First-principles data

MgTeO$_3$·6H$_2$O [R3] / r2SCAN+D3 / net magnetic moment: 0.00 μB/formula unit
CMgSc$_2$ [P$\bar{3}$m1] / r2SCAN / net magnetic moment: 0.00 μB/formula unit